DFT results

(11-20)-oriented rhombohedral ordered Ta1.5Nb1.5Au surface (R32) by DFT (r2SCAN) → surface formation energy 2.59 J m⁻²
(10-13)-oriented trigonal CdI surface (P-3m1) by r²SCAN+D4 (remark: perhaps lowered by a distortion) → surface formation energy 0.19 J m⁻²
(110)-oriented orthorhombic YCs3As2 surface (Ibam) by r²SCAN+rVV10 → surface formation energy 0.31 J m⁻²
(100)-oriented cubic Tc3ScC surface (Pm-3m) by DFT-PBEsol → surface formation energy 2.53 J m⁻²
(015)-oriented orthorhombic ordered W0.5Mo0.5B surface (Amm2) by DFT (r2SCAN) → surface formation energy 2.94 J m⁻²
(10-10)-oriented trigonal AlLaN2 surface (P3_121) by r²SCAN+rVV10 → surface formation energy 2.05 J m⁻²
(010)-oriented monoclinic ordered Cd0.2Hg0.4Zn0.4Te surface (Cm), 6.6 Å thick by PET-OMat-S (machine-learned potential) → surface formation energy 0.17 J m⁻²
(211)-oriented CsCl-type TcV surface by DFT-PBE → surface formation energy 3.09 J m⁻²